Crystal & Symmetry & Method & Result \\
\hline
infinite-layer NiLaO2 & - & DFT (r2SCAN) & unit cell volume 52.56 Å³; number of atoms in the cell 4 \\
InZnRh2V2 & #99 & DFT (r2SCAN) & unit cell volume 90.73 Å³; number of atoms in the cell 6 \\
SrGd2Al2O7 & I4/mmm & DFT (PBE) & unit cell volume (Z = 2) 277.9 Å³ \\
wurtzite CdSe & P63mc & r2SCAN+rVV10 & unit cell volume (Z = 2) 113.6 Å³ \\
Al2CuRh & #225 & r2SCAN+rVV10 & unit cell volume 209.0 Å³; number of formula units Z 4; volume per atom 13.06 Å³ \\
ZrGeO4 & #65 & DFT (PBE) & unit cell volume 137.1 Å³; number of atoms in the cell 12 \\
Mg3YAsP2 & #160 & r2SCAN+rVV10 & unit cell volume (hexagonal axes, 21 atoms) 439.9 Å³ \\
SiS & #12 & rVV10 & unit cell volume 190.3 Å³; number of formula units Z 4 \\
Ti2SiWC4 & Cm & DFT (r2SCAN) & unit cell volume 197.1 Å³; number of atoms in the cell 16; volume per atom 12.32 Å³ \\
SrH2S4 & P21/c & rev-vdW-DF2 & unit cell volume (14 atoms) 271.9 Å³ \\
AlYLa2O6 & #156 & DFT (PBE) & unit cell volume 141.6 Å³; number of formula units Z 1 \\
Sc31YSr16O64 & #8 & DFT (r2SCAN) & unit cell volume 2834 Å³; number of formula units Z 2 \\
ZrGeSiN4 & Pm & DFT (PBE) & unit cell volume 188.3 Å³; number of formula units Z 2 \\
WMgO4 & #60 & r2SCAN+rVV10 & unit cell volume 251.5 Å³; number of formula units Z 4; volume per atom 10.48 Å³ \\
PtIrMoTa & #47 & MS-PBEl & unit cell volume 60.80 Å³; number of atoms in the cell 4 \\
Ta2ReRu & Fm-3m & DFT (r2SCAN) & unit cell volume 254.7 Å³; number of atoms in the cell 16; volume per atom 15.92 Å³ \\
GaTi2N MAX phase & - & LAK & unit cell volume 106.1 Å³; number of atoms in the cell 8 \\
Bi & #225 & PET-OMAD-S (machine-learned potential) & unit cell volume (4 atoms) 120.3 Å³ \\
Be2Rb2Br5Cl & #8 & DFT (PBEsol) & unit cell volume 614.5 Å³; number of formula units Z 2 \\
BiCu3S4 & #215 & DFT (PBEsol) & unit cell volume (Z = 1) 157.6 Å³ \\
GeSb2Se2Te2 & #44 & DFT (r2SCAN) & unit cell volume (Z = 2) 422.0 Å³; volume per atom 30.14 Å³ \\
LaZrPd2Sb2 & P-3m1 & DFT (PBEsol) & unit cell volume 131.1 Å³; number of formula units Z 1 \\
Cu2PdSc2 & #127 & DFT (PBEsol) & unit cell volume 161.4 Å³; number of formula units Z 2; volume per atom 16.14 Å³ \\
RhIrMo6 & #200 & rev-vdW-DF2 & unit cell volume 122.5 Å³; number of atoms in the cell 8 \\